Simulation summary

Calculations on AlN/In0.25Ga0.75N on GaN(0001) with HSE06 + SOC yield an electron barrier from the first layer into the second of -2.02 eV, a computed first layer's gap of 5.08 eV and a computed second layer's gap of 2.30 eV.

With a dielectric-dependent hybrid + SOC, we obtain for the interface of Bi0.5La0.5ScO3 with SrTiO3 grown on AgTaO3(001) (remark: this method failed a lab check: barrier for electrons) an electron barrier from the first layer into the second of -1.014 eV.

Calculations on the interface of Ca0.5Ba0.5SnO3 with Bi0.5La0.5ScO3 grown on BaSnO3(001) with a dielectric-dependent hybrid + SOC (remark: this method failed a lab check: barrier for electrons) yield an electron barrier from the first layer into the second of 1.619 eV.

With HSE06 + SOC, we obtain for the interface of GaAs with Al0.5In0.5As grown on In0.375Al0.625As(001) an electron barrier from the first layer into the second of 0.242 eV, a hole barrier from the first layer into the second of 0.370 eV, a computed first layer's gap of 0.856 eV and a computed second layer's gap of 1.47 eV.

With HSE06 + SOC, we obtain for the interface of CdSe with Zn0.5625Mg0.4375Se0.8125Te0.1875 grown on ZnTe(110) an electron barrier from the first layer into the second of 0.671 eV, a hole barrier from the first layer into the second of -0.0846 eV, a computed first layer's gap of 1.38 eV and a computed second layer's gap of 1.97 eV.

With a dielectric-dependent hybrid + SOC, we obtain for LaLuO3/Ba0.5Pb0.5ZrO3 on Ba0.5Pb0.5ZrO3(001) (remark: this method failed a lab check: barrier for electrons) an electron barrier from the first layer into the second of -2.105 eV.

Calculations on Si0.1875Ge0.8125/Si on Si(001) with HSE06 + SOC yield an electron barrier from the first layer into the second of -0.298 eV, a hole barrier from the first layer into the second of 0.850 eV, a computed first layer's gap of 0.571 eV and a computed second layer's gap of 1.123 eV.

Calculations on Ge/In0.125Ga0.875As on Ge(110) with HSE06 + SOC (remark: this method failed a lab check: barrier for electrons) yield an electron barrier from the first layer into the second of -0.104 eV.

With HSE06 + SOC, we obtain for Zn0.875Cd0.125Se/Hg0.5Mg0.5S on MgS0.6875Se0.3125(110) an electron barrier from the first layer into the second of -0.595 eV, a hole barrier from the first layer into the second of 0.544 eV, a computed first layer's gap of 2.090 eV and a computed second layer's gap of 2.039 eV.

Calculations on the interface of Al0.1875In0.8125P with In0.75Al0.25As0.9375P0.0625 grown on InP(001) with HSE06 + SOC yield an electron barrier from the first layer into the second of -0.342 eV, a hole barrier from the first layer into the second of -0.398 eV, a computed first layer's gap of 1.676 eV and a computed second layer's gap of 0.936 eV.

With HSE06 + SOC, we obtain for the interface of Ga0.125In0.875As with AlSb0.75As0.25 grown on In0.375Al0.625As(001) an electron barrier from the first layer into the second of 0.943 eV, a hole barrier from the first layer into the second of -0.159 eV, a computed first layer's gap of 0.376 eV and a computed second layer's gap of 1.16 eV.

Calculations on GaAs0.1875Sb0.8125/In0.125Al0.875As on In0.375Al0.625As(001) with HSE06 + SOC yield an electron barrier from the first layer into the second of -0.0822 eV, a hole barrier from the first layer into the second of 1.19 eV, a computed first layer's gap of 0.673 eV and a computed second layer's gap of 1.78 eV.

With a dielectric-dependent hybrid + SOC, we obtain for the interface of NaSb0.75Ta0.25O3 with PbTiO3 grown on SrTiO3(001) (remark: this method failed a lab check: barrier for electrons) an electron barrier from the first layer into the second of -0.0343 eV.

Calculations on the interface of BaSnO3 with SrHfO3 grown on SrZr0.75Ge0.25O3(001) with a dielectric-dependent hybrid + SOC (remark: this method failed a lab check: barrier for electrons) yield an electron barrier from the first layer into the second of 2.949 eV.

With a dielectric-dependent hybrid + SOC, we obtain for the interface of KTaO3 with K0.5Ag0.5Ta0.75Nb0.25O3 grown on KTaO3(001) (remark: this method failed a lab check: barrier for electrons) an electron barrier from the first layer into the second of -0.234 eV.

With HSE06 + SOC, we obtain for the interface of ZnTe0.6875S0.3125 with Zn0.375Cd0.625S0.3125Se0.6875 grown on InP(110) an electron barrier from the first layer into the second of -0.709 eV, a hole barrier from the first layer into the second of 0.767 eV, a computed first layer's gap of 1.724 eV and a computed second layer's gap of 1.782 eV.